{"formula": "orthorhombic Ti3O", "sg": "Immm", "xc": "DFT (r2SCAN)", "net moment [μB/atom]": 0.00}
{"formula": "tetragonal HfMnRh2", "sg": "P4/mmm", "xc": "DFT (r2SCAN)", "net moment [μB/atom]": 1.19}